Calculated properties

1. Sc4GaN5 [Immm]: DFT-r2SCAN directional harmonic mean hole mass ⟨1/m_h*⟩⁻¹ 0.422 m₀, Hill-averaged shear modulus G_H 146.5 GPa, isotropic Young's modulus in the Voigt–Reuss–Hill (VRH) scheme 357.7 GPa, ν_H 0.221, polycrystalline longitudinal sound velocity 9.251 km s⁻¹
2. tetragonal YLaO₂Te [I4mm], (001)-plane biaxial strain: -1.6%: r²SCAN+rVV10 directional harmonic mean hole mass ⟨1/m_h*⟩⁻¹ 0.469 m₀, strain-induced change in total energy 6.448 meV atom⁻¹, direction-averaged in-plane stress σ_ip (positive for tension) -3.219 GPa